{"formula": "ordered CdTe0.25Se0.75", "sg": "P-43m", "case": "interstitial hydrogen atom (H_i)", "xc": "DD-RSH-CAM", "trap level E_t − E_v (+/−) [eV]": 1.68, "trap depth E_c − E_t (+/−) [eV]": 0.16}
{"formula": "LiMo2O5(AsO4)", "sg": "Pmmn", "xc": "DFT-r2SCAN", "2p orbital population per O atom (occupied states)": 4.8, "oxygen 2p band centre (filled states only, valence band top at zero) [eV]": -2.32}
{"formula": "GeO", "sg": "P212121", "xc": "DFT-r2SCAN", "vibrational frequency with the highest IR intensity [cm⁻¹]": 443, "intensity of the strongest IR band [km/mol]": 645, "infrared intensity sum [km/mol]": 2053, "maximum polar-mode LO frequency ω_LO [cm⁻¹]": 662}
{"formula": "HoVB4", "sg": "P6/mmm", "xc": "DFT-PBEsol", "remark": "4f moments left out", "net magnetic moment μ [μB/atom]": 0.00}
{"formula": "Tl3CrBr6", "sg": "P21/c", "xc": "DFT-HSE06", "calculated minimum vertical gap between the valence and conduction bands [eV]": 2.24, "calculated band gap with SOC [eV]": 2.10}
{"formula": "LuPtSi", "sg": "Pnma", "xc": "DFT-r2SCAN", "net magnetic moment μ [μB/atom]": 0.00}
{"formula": "RbGdMgSe3", "sg": "Cmcm", "xc": "r2SCAN+rVV10", "nearest-neighbour Mg–Se distance [angstrom]": 2.52, "nearest-neighbour Gd–Se distance [angstrom]": 2.91, "nearest-neighbour Rb–Se distance [angstrom]": 3.46}
{"formula": "glassy La18.18Si18.18O63.64 (at.%)", "case": "interstitial carbon atom (C_i), mean over sites", "xc": "DFT-HSE06", "remark": "this method failed its lab check; a learned potential made the glass", "trap level E_t − E_v (3−/4−) [eV]": 4.05, "trap depth E_c − E_t (3−/4−) [eV]": 1.79, "trap level E_t − E_v (4+/2+) [eV]": 2.38, "trap depth E_c − E_t (4+/2+) [eV]": 3.45, "trap level E_t − E_v (2+/0) [eV]": 3.55, "trap depth E_c − E_t (2+/0) [eV]": 2.29}